Simulation summary

Compound; Space group; System; Functional; Result
Al2 Cu1 Rh1; P4/mmm, No. 123; -; DFT-PBEsol; "lowest zone-center optical phonon frequency (negative if imaginary) 86.07 1/cm; phonon contribution to the basal-plane electrical resistivity at 300 K 12.24 μΩ cm; phonon resistivity ρph parallel to c at T = 300 K 18.21 μΩ cm; EPC constant λ 0.508; electron mean free path λ (300 K) 8.862 nm"
cadmium chromium sulfide thiospinel; -; biaxial ε∥ = +1%, (001) plane; PET-OMat-S (machine-learned potential); lowest zone-center optical phonon frequency (negative if imaginary) 85.58 1/cm